Computed values

Q: What does r2SCAN with spin–orbit coupling give for hole transport in rhombohedral Li3VO4·6H2O (No. 146) (remark: The holes are so heavy that they may hop rather than move in bands, which the calculation assumes)?
A: The 300 K Seebeck coefficient when doped to 1e+18 carriers per cubic centimeter is 841 μV K⁻¹, the 300 K Seebeck coefficient when doped to 1e+19 carriers per cubic centimeter is 642 μV K⁻¹, the 300 K Seebeck coefficient when doped to 1e+20 carriers per cubic centimeter is 444 μV K⁻¹ and the 300 K Seebeck coefficient when doped to 1e+21 carriers per cubic centimeter is 245 μV K⁻¹.

Q: What does HSE06 with spin–orbit coupling give for hole transport in monoclinic Cu2GeSTe3Zn (No. 8)?
A: The 300 K Seebeck coefficient when doped to 1e+18 carriers per cubic centimeter is 377 μV K⁻¹, the 300 K Seebeck coefficient when doped to 1e+19 carriers per cubic centimeter is 198 μV K⁻¹, the 300 K Seebeck coefficient when doped to 1e+20 carriers per cubic centimeter is 80 μV K⁻¹ and the 300 K Seebeck coefficient when doped to 1e+21 carriers per cubic centimeter is 48 μV K⁻¹.

Task: estimate the HSE06 with spin–orbit coupling result for electrons in Zn4P6N12S (I-43m).
Answer: 300 K Seebeck coefficient when doped to 1e+18 carriers per cubic centimeter -494 μV K⁻¹, 300 K Seebeck coefficient when doped to 1e+19 carriers per cubic centimeter -297 μV K⁻¹, 300 K Seebeck coefficient when doped to 1e+20 carriers per cubic centimeter -122 μV K⁻¹ and 300 K Seebeck coefficient when doped to 1e+21 carriers per cubic centimeter -56 μV K⁻¹

Task: estimate the r2SCAN with spin–orbit coupling result for free carriers (electrons) in triclinic N2OZr2 (No. 1).
Answer: 300 K Seebeck coefficient when doped to 1e+18 carriers per cubic centimeter -448 μV K⁻¹, 300 K Seebeck coefficient when doped to 1e+19 carriers per cubic centimeter -254 μV K⁻¹, 300 K Seebeck coefficient when doped to 1e+20 carriers per cubic centimeter -92 μV K⁻¹ and 300 K Seebeck coefficient when doped to 1e+21 carriers per cubic centimeter -20 μV K⁻¹